Simulation summary

Within r²SCAN, Pt4NbZr (space group C2/m) is found to have an unscreened intraband plasma energy of 4.47 eV, a smallest principal value of unscreened ħω_p of 4.02 eV, a lowest plasmon frequency of 12.13 eV, an αs (opaque sample) of 50 %, a daylight transmittance of a 10 nm film of 21 % and a hyperbolic bandwidth of 0.00 eV.
Sc5YS6 (space group C2/m) was studied in r²SCAN, where its unscreened intraband plasma energy equals 5.95 eV, its smallest principal value of unscreened ħω_p equals 5.65 eV, its lowest plasmon frequency equals 2.82 eV, its above-plasmon transparency window width equals 0.00 eV, its −ε′/ε″ (633 nm) equals 2.8 and its αs (opaque sample) equals 26 %.
VInF2 (space group R-3m) was studied in r2SCAN+U+rVV10, where its unscreened intraband plasma energy equals 5.91 eV, its lowest plasmon frequency equals 5.87 eV, its −ε′/ε″ (633 nm) equals 4.8, its αs (opaque sample) equals 34 % and its avg. Im ε_inter for λ from 800 to 2500 nm equals 7.7.
GaFeCo2 (space group P4/mmm) was studied in r²SCAN, where its unscreened intraband plasma energy equals 3.99 eV, its smallest principal value of unscreened ħω_p equals 0.91 eV, its lowest plasmon frequency equals 16.32 eV, its αs (opaque sample) equals 42 %, its daylight transmittance of a 10 nm film equals 15 % and its hyperbolic bandwidth equals 0.30 eV.